Calculations on Sn$_3$SeTe$_2$ [P$\bar{3}$m1, No. 164] with SevenNet-0 (machine-learned potential) yield a unit cell volume (6 atoms) of 186.8 Å³.
Calculations on Ba2ZnGe3 [Fmmm] with r2SCAN yield a unit cell volume of 1316 Å³ and a number of atoms in the cell of 48.